Compound & Space group & Method & Remark & Total spin moment per formula unit [μB] \\
\hline
Ba4ZnGaN4 & Cmmm, No. 65 & r²SCAN+rVV10 & - & 0.00 \\
LaPt2Be2 & I4/mmm, No. 139 & r²SCAN & - & 0.00 \\
K2Cu4S3 & C2/m, No. 12 & r²SCAN & - & 0.00 \\
Ba2Rh3IrO12 & R3m, No. 160 & r²SCAN & - & 3.72 \\
CaC2O5 & Cc, No. 9 & r²SCAN & - & 0.00 \\
ThNi4P2 & P42/mnm & r²SCAN & the magnetic order is undecided & 0.81 \\
Bi4ZnSi3O13 & P63 & r²SCAN & - & 0.00 \\
Ca2MnO3 & P-3m1 & r²SCAN+rVV10 & other calculations of this phase find no net moment & 5.00 \\
CeHf2O6 & Pbcn, No. 60 & PBE0 & - & 0.00 \\
Pb(HCO2)2 & P212121 & r²SCAN+rVV10 & - & 0.00 \\
chalcopyrite-type CuPN2 & - & r²SCAN & - & 0.00 \\
LiCu2CrF7 & C2/c, No. 15 & r²SCAN & another spin order may be lower & 4.00 \\
rhombohedral perovskite KNbO3 & - & r²SCAN+rVV10 & - & 0.00 \\
MnFeCoPd & P4mm & vdW-DF2 & - & 0.00 \\
Ti5Sn & Cmcm, No. 63 & r²SCAN & - & 0.00 \\
Mg3Zr & Fm-3m & r²SCAN & - & 0.00 \\